## Pt3LaAs (space group P4/nmm)
DFT (r2SCAN) results
nearest neighbours (Pt–As): 2.39 Å
nearest neighbours (La–Pt): 3.06 Å

## Ir5W4Nb (space group P4/mmm)
DFT (r2SCAN) results
nearest neighbours (W–Ir): 2.72 Å
nearest neighbours (Nb–Nb): 2.78 Å